DFT results

crystal & symmetry & theory & remark & result \\
\hline
InN & - & DFT-r2SCAN & - & cell volume (Z = 2) 62.55 Å³ \\
MnSn2 & P4/mmm & DFT-r2SCAN & not the ground state; doubtful & cell volume (Z = 1) 71.97 Å³ \\
In3B2P2As3 & R3m & MACE-MPA-0 (machine-learned potential) & - & cell volume (hexagonal axes, Z = 3) 659.3 Å³; volume per atom 21.98 Å³ \\
β-SnSe & - & r²SCAN+rVV10 & - & cell volume (8 atoms) 210.9 Å³ \\